First-principles data

Calculations on O<sub>3</sub>SbSc [C2/m] with SevenNet-0+D3(BJ) (machine-learned potential) yield a unit cell volume of 271.2 Å³ and a number of atoms in the cell of 20.

Calculations on F<sub>2</sub>Hg [Fm-3m] with vdW-DF-cx yield a unit cell volume of 172.1 Å³ and a number of formula units Z of 4.

With r2SCAN+rVV10, we obtain for SbSc<sub>2</sub>Te<sub>3</sub> [Cm] a unit cell volume of 4288 Å³, a number of formula units Z of 24 and a volume per atom of 29.78 Å³.

Calculations on Cs3Ge2S4 [C2/c] with r2SCAN+rVV10 yield a unit cell volume of 1248 Å³, a number of atoms in the cell of 36 and a volume per atom of 34.67 Å³.